[r²SCAN+rVV10] amorphous Si0.77N0.23 (2.402 g/cm3) (remark: a learned potential made the glass): lattice vibrational entropy at room temperature = 2.01 k_B per atom, zero-point energy = 76.4 meV per atom
[r²SCAN+rVV10] amorphous Ge50Sn12Te38 (remark: a learned potential made the glass): lattice vibrational entropy at room temperature = 5.26 k_B per atom, zero-point energy = 22.8 meV per atom
[r²SCAN+rVV10] amorphous In0.64Zn0.22Sn0.14O1.46 (remark: a learned potential made the glass): lattice vibrational entropy at room temperature = 2.68 k_B per atom, zero-point energy = 60.6 meV per atom
[r²SCAN+rVV10] amorphous Si–N–H (50 at.% Si, 35 at.% N and 15 at.% H, 2.273 g/cm3) (remark: a learned potential made the glass): lattice vibrational entropy at room temperature = 1.48 k_B per atom, zero-point energy = 114 meV per atom